Simulation summary

crystal  symmetry  case  method  maximum power factor per unit relaxation time (PF/τ) at 300 K [×10¹⁰ W/(m K² s)]  maximum power factor per unit relaxation time (PF/τ) at 600 K [×10¹⁰ W/(m K² s)]  maximum power factor per unit relaxation time (PF/τ) at 900 K [×10¹⁰ W/(m K² s)]
SrCuSF  P4/nmm, No. 129  electron transport  r2SCAN with spin–orbit coupling  2.4  6.5  11
HfSn(PO4)2  C2/m  electrons  HSE06 with spin–orbit coupling  18  25  26
SbAsSe3  P21/m  holes  HSE06 with spin–orbit coupling  18  33  43
Rb2SiF6  Fm-3m, No. 225  electron transport  HSE06 with spin–orbit coupling  3.1  8.5  16